DFT results

When La₂TiRh₄Sb₃ (P4̄m2) is calculated with r2SCAN, the D(EF) with spin-orbit interaction is 0.66 per eV per atom.

When ZrSnTe₄ (Cmc2₁) is calculated with HSE06 with spin–orbit coupling, the undoped electrical conductivity over relaxation time at 300 K is 9.8e-05 ×10¹⁸ per Ω m s, the undoped electrical conductivity over relaxation time at 600 K is 0.033 ×10¹⁸ per Ω m s and the undoped electrical conductivity over relaxation time at 900 K is 0.29 ×10¹⁸ per Ω m s.

We ran N12 on CsRbSbF5 (Amm2) and found that its computed energy gap is 4.99 eV.

When RbSbTeO₆ (Imma) is calculated with r2SCAN, the E_f is -1.53 eV atom⁻¹.

We ran r²SCAN+U on Na3CaFe2(PO4)3 (P-1) and found that its computed energy gap is 3.48 eV.

When Sc5Ru4Au (P4/mmm) is calculated with r2SCAN, the second-order elastic constant C11 is 259 GPa, the second-order elastic constant C12 is 83.8 GPa, the second-order elastic constant C13 is 90.8 GPa, the second-order elastic constant C33 is 239 GPa, the second-order elastic constant C44 is 46.9 GPa and the second-order elastic constant C66 is 50.1 GPa.

We ran r²SCAN+rVV10 on Ba2MgS3 (Pnma) and found that its bulk modulus K is 48 GPa.

We ran PBEsol+DMFT on YTiPt (P4/nmm) and found that its computed energy gap is 0.00 eV.

When the (130) surface of La4SiO2 (Cmcm) is calculated with r2SCAN, the work function Φ is 2.67 eV.

When Ta5Nb (Cmmm) is calculated with r2SCAN, the D(EF) with spin-orbit interaction is 1.29 per eV per atom and the SOC-corrected cohesive energy is 7.32 eV atom⁻¹.

When holes in ScTaO4 (C2/c) is calculated with r²SCAN with spin–orbit coupling, the 600 K Seebeck coefficient when doped to 1e+18 carriers per cubic centimeter is 769 μV K⁻¹, the 600 K Seebeck coefficient when doped to 1e+19 carriers per cubic centimeter is 571 μV K⁻¹, the 600 K Seebeck coefficient when doped to 1e+20 carriers per cubic centimeter is 373 μV K⁻¹ and the 600 K Seebeck coefficient when doped to 1e+21 carriers per cubic centimeter is 181 μV K⁻¹.

When ordered Hf₂In₂.₅Al₀.₅ (P4/m) is calculated with r2SCAN, the occupation n_5d per Hf atom is 3.2, the mean energy of the filled hafnium 5d states measured from the Fermi level is -1.90 eV, the occupation n_5s per In atom is 1.0, the mean energy of the filled indium 5s states measured from the Fermi level is -6.31 eV, the occupation n_5p per In atom is 2.2 and the mean energy of the filled indium 5p states measured from the Fermi level is -3.39 eV.